Simulation summary

When hexagonal AuNi3Sn2 in P6/mmm, No. 191 (ordered, space group P6/mmm, 33% unlike pairs) is calculated with r²SCAN, the density is 10.22 g/cm³, the mean distance to the nearest neighbour is 2.593 Å, the lattice constant a is 5.143 Å and the lattice constant c is 8.659 Å.
When amorphous silicon lithium boron lanthanum oxide (Si0.52Li0.23B0.16La0.09O1.53) is calculated with r2SCAN+rVV10 (remark: a learned potential made the glass), the density is 2.83 g/cm³.
We ran r2SCAN+rVV10 on trigonal K3V5O14 (potassium pentavanadate) in P31m, No. 157 and found that its density is 3.14 g/cm³, its energy above competing phases is -8 meV/atom and its cohesive energy is 5.63 eV/atom.
We ran PBEsol on rhombohedral C8CrTi15 in R3m, No. 160 and found that its density is 4.69 g/cm³, its energy above competing phases is 60 meV/atom and its states at Fermi level is 0.55 per eV per atom.
We ran r2SCAN+rVV10 on a-(Ti0.55Ge0.45)O2 (remark: a learned potential made the glass) and found that its density is 3.949 g/cm³, its Young's modulus is 87.652 GPa, its mean coordination of the cations is 4.860, its mean bond length is 1.855 Å and its formation energy is -2.566 eV/atom.
When tetragonal NO2SrTa in P4mm, No. 99 is calculated with HSE06, the density is 7.755 g/cm³, the mean distance to the nearest neighbour is 2.080 Å, the lattice constant a is 3.969 Å, the lattice constant c is 4.276 Å and the mean distance from the Sr site to its 12 nearest neighbours is 2.891 Å.
When hexagonal CsLa3Te4 in P6_3/mmc, No. 194 is calculated with r2SCAN+rVV10, the density is 5.80 g/cm³, the energy above competing phases is 6 meV/atom, the cohesive energy is 4.73 eV/atom and the states at Fermi level is 0.46 per eV per atom.
When amorphous Fe61B20Hf19 is calculated with r²SCAN (remark: a learned potential made the glass), the density is 9.500 g/cm³ and the formation energy is -0.060 eV/atom.